{"compound": "CLa6N2", "space_group": "C2/m, monoclinic", "method": "r²SCAN+rVV10", "elastic modulus c11 [GPa]": 57.2, "elastic modulus c12 [GPa]": 27.4, "elastic modulus c13 [GPa]": 47.5, "elastic modulus c22 [GPa]": 98.5, "elastic modulus c23 [GPa]": 21.7, "elastic modulus c33 [GPa]": 56.6}